DFT results

With r²SCAN, we obtain for Zr3Tl2OF12 (R-3m, No. 166) a frequency of the highest phonon mode of 679 cm-1, an ωLO,max at Γ of 673 cm-1, an average phonon wavenumber of 270 cm-1, a first-moment Debye temperature of 518 K, a largest phonon band gap of 62 cm-1 and a zero-point energy (ZPE) of 50.2 meV per atom.
Calculations on Mg2Y3 (R-3c, No. 167) with r²SCAN yield a Drude plasma energy ħΩ_p of 2.86 eV, a Fermi-surface rms average of vF of 3.10 ×10⁵ m/s, a ρ0λ product of 20.4 ×10⁻¹⁶ Ω m², a minimum plasma frequency of 2.34 eV, an ωp,max of 3.69 eV and a resistivity–mean free path product along the best axis of 13.6 ×10⁻¹⁶ Ω m².